Simulation summary

## ordered Ba$_{0.5}$Sr$_{0.5}$TiO$_{3}$ in I4mm, tetragonal
rigid-ion Morse (force field) results
remark: doubtful
unit cell volume (20 atoms): 249.2 Å³
volume per atom: 12.46 Å³

## Al$_{3}$NiCuPt$_{3}$ in I4mm, tetragonal
EAM (force field) results
remark: doubtful: it relaxed to a cell whose proportions differ from the given one's by over 8%
unit cell volume (32 atoms): 457.0 Å³

## In$_{2}$NaCl$_{3}$ in Immm, orthorhombic
DFT-PBEsol results
unit cell volume (Z = 2): 331.4 Å³

## GaInAg$_{2}$Se$_{2}$Te$_{2}$ in C2, monoclinic
MS-PBEl results
unit cell volume: 474.2 Å³
number of formula units Z: 2